| formula | space group | functional | result |
|---|---|---|---|
| orthorhombic Ba3 Co1 | No. 65 | HSE06 hybrid DFT | volume of the conventional unit cell (Z = 2) 386.0 Å³ |
| orthorhombic Fe3 La4 Sn8 | No. 25 | GGA-PBE | volume of the conventional unit cell (15 atoms) 384.4 Å³ |